Computed values

[HSE06] CsBaBr3 (space group R-3c): formation energy = -2.27 eV per atom
[PBEsol+SOC] Rh2CuSi (space group P4/mmm) (remark: doubtful: it includes the strain energy of another functional's geometry): formation energy = -0.54 eV per atom
[r²SCAN+rVV10] LiSr2CeSe4 (space group P2/m): formation energy = -2.11 eV per atom
[r2SCAN] Nb3MoC2N2 (space group Pmm2): formation energy = -0.73 eV per atom
[HSE06] Ti3Ni (space group Pm-3n): formation energy = -0.12 eV per atom
[PET-MAD-S 1.6 (machine-learned potential)] ZrHfSi2 (space group Pmn21): formation energy = -0.93 eV per atom
[r²SCAN+rVV10] Cs3GeS3 (space group C2/m): formation energy = -1.26 eV per atom
[HSE06] YNiAgZn (space group R3m): formation energy = -0.26 eV per atom
[r2SCAN] Ti4ZnBi2 (space group I4/mcm): formation energy = -0.27 eV per atom
[r²SCAN+rVV10] C9H13NO6 (space group P21): formation energy = -0.48 eV per atom
[mBEEF] Sr2Mg2HfScPt4 (space group C222): formation energy = -0.94 eV per atom
[r2SCAN] K3VO(CO3)(O2)2 (space group Cm): formation energy = -1.81 eV per atom